First-principles data

trigonal Co1 Na2 Ni1 O4 [P-3m1, #164] by SevenNet-0 (machine-learned potential) => unit-cell volume 84.34 Å³, number of atoms in the cell 8, volume per atom 10.54 Å³
cubic boron arsenide [F-43m, #216] by DFT (PBEsol) => unit-cell volume (Z = 4) 108.8 Å³
tetragonal Cd1 Na4 Tl3 [P-4m2, #115] by revPBE => unit-cell volume (8 atoms) 228.9 Å³
tetragonal Ag1 Ga2 Ti1 [P4/mmm, #123] by DFT (PBEsol) => unit-cell volume (4 atoms) 62.28 Å³
cubic La5 Nd3 O12 [I213, #199] by hybrid DFT (HSE06) => unit-cell volume (Z = 4) 1426 Å³
orthorhombic Ge1 Pt2 Ti1 [Pmm2, #25] by DFT (r2SCAN) => unit-cell volume (Z = 5) 332.6 Å³
orthorhombic I4 In3 K1 [Cmmm, #65] by DFT-LDA => unit-cell volume (16 atoms) 606.6 Å³
CaNi2P2 [I4/mmm] by DFT (PBEsol) => unit-cell volume 138.1 Å³, number of atoms in the cell 10, volume per atom 13.81 Å³
trigonal Co1 Cu1 Ni1 [P3m1, #156] by EAM (force field) => unit-cell volume 33.78 Å³, number of formula units Z 1
tetragonal Ba5 Si1 [P4/mmm, #123] by optPBE-vdW => unit-cell volume 305.8 Å³, number of formula units Z 1
LaCrCl3F3 [Fmm2] by r2SCAN+rVV10 => unit-cell volume 790.5 Å³, number of formula units Z 4
trigonal Ge2 Sn1 [P3m1, #156] by GFN1-xTB (tight binding) => unit-cell volume (Z = 2) 161.4 Å³
hexagonal Mo1 S4 Ti1 [P-6m2, #187] by rev-vdW-DF2 => unit-cell volume (Z = 1) 110.0 Å³
orthorhombic Bi2 In1 Se4 [Pbam, #55] by DFT (PBEsol) => unit-cell volume (Z = 2) 371.6 Å³
Nb2FeGa3 [P63/mmc] by DFT (PBEsol) => unit-cell volume (12 atoms) 171.8 Å³
tetragonal Cu4 Pd1 [I4/m, #87] by DFT-LDA => unit-cell volume (10 atoms) 115.4 Å³
monoclinic Au3 In4 [C2/m, #12] by DFT (r2SCAN) => unit-cell volume (Z = 2) 321.7 Å³, volume per atom 22.98 Å³
orthorhombic Nb1 Ni2 Te2 [Pnma, #62] by r2SCAN+rVV10 => unit-cell volume 397.6 Å³, number of atoms in the cell 20
triclinic Po3 S4 Se2 [P1, #1] by rVV10 => unit-cell volume 252.4 Å³, number of formula units Z 1, volume per atom 28.04 Å³
L12 Pd3Mn [Pm-3m, #221] by DFT (PBE) => unit-cell volume 60.30 Å³, number of atoms in the cell 4
cubic Br6 K3 P1 [Fm-3m, #225] by SevenNet-0 (machine-learned potential) => unit-cell volume 1483 Å³, number of formula units Z 4
monoclinic Al3 As2 Ga1 In4 P6 [Pm, #6] by MACE-MPA-0+D3(BJ) (machine-learned potential) => unit-cell volume 375.8 Å³, number of formula units Z 1
W4VB6 [Cmmm] by SOGGA11 => unit-cell volume (22 atoms) 218.7 Å³
tetragonal Zn1 Zr2 [I4/mmm, #139] by DFT (PBE) (remark: doubtful) => unit-cell volume (6 atoms) 123.2 Å³, volume per atom 20.54 Å³
monoclinic S1 Se1 Te1 Zn3 [Cm, #8] by HISS+SOC => unit-cell volume (Z = 2) 280.5 Å³
rhombohedral Ag2 Mg2 Sn2 Sr1 [R-3m, #166] by DFT (r2SCAN) => unit-cell volume (hexagonal axes) 511.9 Å³, number of formula units Z 3
cubic Fe1 Mn1 Nb1 Si1 [F-43m, #216] by DFT (r2SCAN) => unit-cell volume (16 atoms) 195.2 Å³, volume per atom 12.20 Å³
orthorhombic Co2 Ni1 Pt6 [Fmmm, #69] by DFT (PBEsol) => unit-cell volume (Z = 4) 491.4 Å³
gamma-copper iodide by LAK => unit-cell volume 234.3 Å³, number of atoms in the cell 8, volume per atom 29.29 Å³
trigonal ordered Hf0.5Ti1.5Al [P-3m1, #164] by DFT (r2SCAN) => unit-cell volume (6 atoms) 103.7 Å³, volume per atom 17.28 Å³
monoclinic La1 Mn1 O1 Se2 [C2/m, #12] by DFT (r2SCAN) => unit-cell volume 391.0 Å³, number of atoms in the cell 20
rhombohedral Na1 O6 Re1 Si1 [R-3, #148] by DFT (r2SCAN) => unit-cell volume (hexagonal axes, 108 atoms) 1720 Å³, volume per atom 15.93 Å³